Simulation summary

HSE06 run on Zn5Cd3S2Se4Te2 (Cm, monoclinic) finished: unit cell volume = 826.6 Å³, number of atoms in the cell = 32
HSE06 run on FrCs3CuBr3 (Amm2, orthorhombic) finished: conventional cell volume = 821.9 Å³, number of formula units Z = 2
r2SCAN run on ordered RhSn0.5Ge0.5 (P21/c, monoclinic) finished: unit cell volume (16 atoms) = 269.1 Å³
SevenNet-l3i5 (machine-learned potential) run on Ni6GaSn (P-6m2, hexagonal) finished: volume of the unit cell = 97.70 Å³, number of atoms in the cell = 8